Simulation summary

Q: What does r2SCAN shifted to the HSE06 gap give for KAuS₅ (Ibam)?
A: The calculated absorption onset relative to the band gap is 0.15 eV, the absorption threshold for vertical transitions at α = 10 μm⁻¹ is 3.16 eV, the direct contribution to the absorption coefficient at 589 nm is 0.00 per μm and the photovoltaic efficiency limit of a 0.5 μm film from direct optical transitions is 7.2 %.

Task: estimate the r2SCAN+U shifted to the HSE06 gap result for Bi₃MnO₆ (Cmc2₁).
Answer: calculated absorption onset relative to the band gap 0.30 eV, absorption threshold for vertical transitions at α = 10 μm⁻¹ 2.48 eV, direct contribution to the absorption coefficient at 589 nm 0.34 per μm and photovoltaic efficiency limit of a 0.5 μm film from direct optical transitions 16.5 %

Task: estimate the r2SCAN+rVV10 shifted to the HSE06 gap result for C3H10Cu2N14 (P-1).
Answer: calculated absorption onset relative to the band gap 0.06 eV, absorption threshold for vertical transitions at α = 10 μm⁻¹ 3.03 eV, direct contribution to the absorption coefficient at 589 nm 0.00 per μm and photovoltaic efficiency limit of a 0.5 μm film from direct optical transitions 7.6 %

Q: What does r2SCAN+U+rVV10 shifted to the HSE06 gap give for Fe₂InI₆Cl₂ (P1)?
A: The calculated absorption onset relative to the band gap is 0.26 eV, the absorption threshold for vertical transitions at α = 10 μm⁻¹ is 2.32 eV, the direct contribution to the absorption coefficient at 589 nm is 5.2 per μm and the photovoltaic efficiency limit of a 0.5 μm film from direct optical transitions is 22.2 %.

Task: estimate the r2SCAN+rVV10 shifted to the HSE06 gap result for SrTeSe2 (Pm).
Answer: calculated absorption onset relative to the band gap 0.22 eV, absorption threshold for vertical transitions at α = 10 μm⁻¹ 1.54 eV, direct contribution to the absorption coefficient at 589 nm 28 per μm and photovoltaic efficiency limit of a 0.5 μm film from direct optical transitions 24.8 %

Q: What does r2SCAN shifted to the HSE06 gap give for RbCrGeS₃ (P2₁/m)?
A: The calculated absorption onset relative to the band gap is 0.24 eV, the absorption threshold for vertical transitions at α = 10 μm⁻¹ is 2.14 eV, the direct contribution to the absorption coefficient at 589 nm is 8.9 per μm and the photovoltaic efficiency limit of a 0.5 μm film from direct optical transitions is 25.0 %.

Q: What does r2SCAN+rVV10 shifted to the HSE06 gap give for YPSe₂S₂ (P1̄)?
A: The calculated absorption onset relative to the band gap is 0.37 eV, the absorption threshold for vertical transitions at α = 10 μm⁻¹ is 3.66 eV, the direct contribution to the absorption coefficient at 589 nm is 0.00 per μm and the photovoltaic efficiency limit of a 0.5 μm film from direct optical transitions is 5.0 %.

Q: What does r2SCAN+rVV10 shifted to the HSE06 gap give for K3YPu2Se6 (C2/m)?
A: The calculated absorption onset relative to the band gap is 0.21 eV, the absorption threshold for vertical transitions at α = 10 μm⁻¹ is 3.73 eV, the direct contribution to the absorption coefficient at 589 nm is 0.00 per μm and the photovoltaic efficiency limit of a 0.5 μm film from direct optical transitions is 7.6 %.

Q: What does r2SCAN shifted to the HSE06 gap give for CuAuF₆ (P2₁/c)?
A: The calculated absorption onset relative to the band gap is 0.26 eV, the absorption threshold for vertical transitions at α = 10 μm⁻¹ is 1.48 eV, the direct contribution to the absorption coefficient at 589 nm is 54 per μm and the photovoltaic efficiency limit of a 0.5 μm film from direct optical transitions is 25.3 %.

Q: What does r2SCAN shifted to the HSE06 gap give for CuScOS (P4/nmm)?
A: The calculated absorption onset relative to the band gap is 0.04 eV, the absorption threshold for vertical transitions at α = 10 μm⁻¹ is 3.14 eV, the direct contribution to the absorption coefficient at 589 nm is 0.00 per μm and the photovoltaic efficiency limit of a 0.5 μm film from direct optical transitions is 8.6 %.

Task: estimate the r2SCAN+rVV10 shifted to the HSE06 gap result for WMo₂Se₂S₄ (P3m1).
Answer: calculated absorption onset relative to the band gap 0.90 eV, direct contribution to the absorption coefficient at 589 nm 10 per μm and photovoltaic efficiency limit of a 0.5 μm film from direct optical transitions 11.5 %

Q: What does r2SCAN+rVV10 shifted to the HSE06 gap give for Sr₂SnSe₂S₂ (P2₁/m)?
A: The calculated absorption onset relative to the band gap is 0.08 eV, the absorption threshold for vertical transitions at α = 10 μm⁻¹ is 3.42 eV, the direct contribution to the absorption coefficient at 589 nm is 0.00 per μm and the photovoltaic efficiency limit of a 0.5 μm film from direct optical transitions is 12.3 %.

Task: estimate the r2SCAN shifted to the HSE06 gap result for Ag₂FeGeS₄ (I4̄).
Answer: calculated absorption onset relative to the band gap 0.03 eV, absorption threshold for vertical transitions at α = 10 μm⁻¹ 2.67 eV, direct contribution to the absorption coefficient at 589 nm 0.00 per μm and photovoltaic efficiency limit of a 0.5 μm film from direct optical transitions 18.0 %

Q: What does r2SCAN+rVV10 shifted to the HSE06 gap give for Tl2Ag2PaSe4 (C2/m)?
A: The calculated absorption onset relative to the band gap is 0.60 eV, the absorption threshold for vertical transitions at α = 10 μm⁻¹ is 3.46 eV, the direct contribution to the absorption coefficient at 589 nm is 0.43 per μm and the photovoltaic efficiency limit of a 0.5 μm film from direct optical transitions is 17.8 %.

Q: What does r2SCAN+rVV10 shifted to the HSE06 gap give for Cs₂TaBr₄F₂ (C2/m)?
A: The calculated absorption onset relative to the band gap is 0.25 eV, the absorption threshold for vertical transitions at α = 10 μm⁻¹ is 2.83 eV, the direct contribution to the absorption coefficient at 589 nm is 0.00 per μm and the photovoltaic efficiency limit of a 0.5 μm film from direct optical transitions is 2.9 %.

Task: estimate the r2SCAN+rVV10 shifted to the HSE06 gap result for NaGeP (R3m).
Answer: calculated absorption onset relative to the band gap 1.08 eV, absorption threshold for vertical transitions at α = 10 μm⁻¹ 2.44 eV, direct contribution to the absorption coefficient at 589 nm 0.00 per μm and photovoltaic efficiency limit of a 0.5 μm film from direct optical transitions 7.6 %

Task: estimate the r2SCAN+rVV10 shifted to the HSE06 gap result for CsGeAt3 (R3m).
Answer: calculated absorption onset relative to the band gap 0.02 eV, absorption threshold for vertical transitions at α = 10 μm⁻¹ 1.66 eV, direct contribution to the absorption coefficient at 589 nm 26 per μm and photovoltaic efficiency limit of a 0.5 μm film from direct optical transitions 25.8 %

Task: estimate the r2SCAN+rVV10 shifted to the HSE06 gap result for RbGdTeSe (R3m).
Answer: calculated absorption onset relative to the band gap 0.34 eV, absorption threshold for vertical transitions at α = 10 μm⁻¹ 2.87 eV, direct contribution to the absorption coefficient at 589 nm 0.00 per μm and photovoltaic efficiency limit of a 0.5 μm film from direct optical transitions 12.3 %

Q: What does r2SCAN+U shifted to the HSE06 gap give for Ba2MnCrO6 (C2/m)?
A: The calculated absorption onset relative to the band gap is 0.33 eV, the absorption threshold for vertical transitions at α = 10 μm⁻¹ is 4.61 eV, the direct contribution to the absorption coefficient at 589 nm is 0.00 per μm and the photovoltaic efficiency limit of a 0.5 μm film from direct optical transitions is 7.8 %.

Q: What does r2SCAN+rVV10 shifted to the HSE06 gap give for FrCuCl₃ (C2/c)?
A: The calculated absorption onset relative to the band gap is 0.01 eV, the absorption threshold for vertical transitions at α = 10 μm⁻¹ is 2.94 eV, the direct contribution to the absorption coefficient at 589 nm is 0.00 per μm and the photovoltaic efficiency limit of a 0.5 μm film from direct optical transitions is 7.5 %.

Task: estimate the r2SCAN shifted to the HSE06 gap with spin–orbit coupling result for TaTe₄I (P1̄).
Answer: calculated absorption onset relative to the band gap 0.09 eV, absorption threshold for vertical transitions at α = 10 μm⁻¹ 0.90 eV, direct contribution to the absorption coefficient at 589 nm 34 per μm and photovoltaic efficiency limit of a 0.5 μm film from direct optical transitions 18.1 %

Q: What does r2SCAN+rVV10 shifted to the HSE06 gap give for CsRbP₃ (Fmmm)?
A: The calculated absorption onset relative to the band gap is 0.42 eV, the absorption threshold for vertical transitions at α = 10 μm⁻¹ is 2.02 eV, the direct contribution to the absorption coefficient at 589 nm is 14 per μm and the photovoltaic efficiency limit of a 0.5 μm film from direct optical transitions is 20.5 %.

Task: estimate the r2SCAN+rVV10 shifted to the HSE06 gap result for BaSrOTe (P4/nmm).
Answer: calculated absorption onset relative to the band gap 0.20 eV, absorption threshold for vertical transitions at α = 10 μm⁻¹ 3.44 eV, direct contribution to the absorption coefficient at 589 nm 0.00 per μm and photovoltaic efficiency limit of a 0.5 μm film from direct optical transitions 8.9 %

Q: What does r2SCAN shifted to the HSE06 gap give for CaTiN₂ (R3̄m)?
A: The calculated absorption onset relative to the band gap is 1.21 eV, the absorption threshold for vertical transitions at α = 10 μm⁻¹ is 2.18 eV, the direct contribution to the absorption coefficient at 589 nm is 4.0 per μm and the photovoltaic efficiency limit of a 0.5 μm film from direct optical transitions is 6.4 %.